Simulation summary

Within PET-OMat, harmonic, on a structure that the potential relaxed and DFT didn't, Sn₅C in #166 is found to have a highest Γ-point phonon frequency without LO-TO splitting (machine-learning potential) of 1714 cm⁻¹, a lowest cell-doubling zone-boundary phonon frequency (MLIP, imaginary modes shown as negative) of -69 cm⁻¹ and a highest phonon wavenumber calculated with a machine-learning force field of 1735 cm⁻¹.